Calculated properties

Within r2SCAN+rVV10, In3SeF7 (P3m1) is found to have a phonon cutoff frequency of 519 cm^-1, a zone-center wavenumber ν_LO of the highest longitudinal mode of 519 cm^-1, an average phonon frequency ⟨ω⟩ of 236 cm^-1, a θ_D (from mean phonon frequency) of 454 K, a largest gap in the phonon spectrum of 36 cm^-1 and a zero-point vibrational energy (ZPVE) of 44.0 meV per atom.
Within r²SCAN, La3ScO6 (R-3) is found to have a phonon cutoff frequency of 591 cm^-1, a zone-center wavenumber ν_LO of the highest longitudinal mode of 582 cm^-1, an average phonon frequency ⟨ω⟩ of 278 cm^-1, a θ_D (from mean phonon frequency) of 533 K, a largest gap in the phonon spectrum of 39 cm^-1 and a zero-point vibrational energy (ZPVE) of 51.7 meV per atom.
Within r²SCAN, TiGe2O6 (C2/c) is found to have a phonon cutoff frequency of 995 cm^-1, a zone-center wavenumber ν_LO of the highest longitudinal mode of 995 cm^-1, an average phonon frequency ⟨ω⟩ of 422 cm^-1, a θ_D (from mean phonon frequency) of 809 K, a largest gap in the phonon spectrum of 61 cm^-1 and a zero-point vibrational energy (ZPVE) of 78.4 meV per atom.
Within r²SCAN, CaSc(BO3)2 (R-3) (remark: may be too low, without LO-TO splitting) is found to have a phonon cutoff frequency of 1219 cm^-1.
RbTcF8 (P4/nmm) was studied in r²SCAN, where its phonon cutoff frequency equals 671 cm^-1, its zone-center wavenumber ν_LO of the highest longitudinal mode equals 669 cm^-1, its average phonon frequency ⟨ω⟩ equals 308 cm^-1, its θ_D (from mean phonon frequency) equals 591 K, its largest gap in the phonon spectrum equals 131 cm^-1 and its zero-point vibrational energy (ZPVE) equals 57.3 meV per atom.
HoIrGe2 (Immm) was studied in r²SCAN, where its phonon cutoff frequency equals 270 cm^-1, its average phonon frequency ⟨ω⟩ equals 148 cm^-1, its θ_D (from mean phonon frequency) equals 283 K, its largest gap in the phonon spectrum equals 0 cm^-1, its zero-point vibrational energy (ZPVE) equals 27.4 meV per atom and its c_v at 298 K equals 0.189 J/(g K).
NiGeF6 (R-3) was studied in r2SCAN+U, where its phonon cutoff frequency equals 697 cm^-1, its zone-center wavenumber ν_LO of the highest longitudinal mode equals 694 cm^-1, its average phonon frequency ⟨ω⟩ equals 328 cm^-1, its θ_D (from mean phonon frequency) equals 630 K, its largest gap in the phonon spectrum equals 58 cm^-1 and its zero-point vibrational energy (ZPVE) equals 61.1 meV per atom.
Mg2Si (Pnma) was studied in r²SCAN, where its phonon cutoff frequency equals 353 cm^-1, its average phonon frequency ⟨ω⟩ equals 211 cm^-1, its θ_D (from mean phonon frequency) equals 404 K, its largest gap in the phonon spectrum equals 0 cm^-1, its zero-point vibrational energy (ZPVE) equals 39.2 meV per atom and its c_v at 298 K equals 0.888 J/(g K). Experiment gives Mg2Si (Fm-3m) a Debye temperature of 450 K (300 K).
Within r2SCAN+rVV10, TlV3O6(SeO3)2 (P63) is found to have a phonon cutoff frequency of 976 cm^-1, a zone-center wavenumber ν_LO of the highest longitudinal mode of 973 cm^-1, an average phonon frequency ⟨ω⟩ of 392 cm^-1, a θ_D (from mean phonon frequency) of 751 K, a largest gap in the phonon spectrum of 117 cm^-1 and a zero-point vibrational energy (ZPVE) of 72.8 meV per atom.
Sr2HfSnO6 (P21/c) was studied in r²SCAN, where its phonon cutoff frequency equals 790 cm^-1, its average phonon frequency ⟨ω⟩ equals 308 cm^-1, its θ_D (from mean phonon frequency) equals 591 K, its largest gap in the phonon spectrum equals 94 cm^-1, its zero-point vibrational energy (ZPVE) equals 57.3 meV per atom and its c_v at 298 K equals 0.356 J/(g K).
Within r²SCAN, Cd2ZnO3 (Imm2) (remark: may be too low, without LO-TO splitting) is found to have a phonon cutoff frequency of 533 cm^-1.
K2Na4Be2O5 (P42/mnm) was studied in r²SCAN, where its phonon cutoff frequency equals 1012 cm^-1, its zone-center wavenumber ν_LO of the highest longitudinal mode equals 1012 cm^-1, its average phonon frequency ⟨ω⟩ equals 344 cm^-1, its θ_D (from mean phonon frequency) equals 659 K, its largest gap in the phonon spectrum equals 189 cm^-1 and its zero-point vibrational energy (ZPVE) equals 63.9 meV per atom.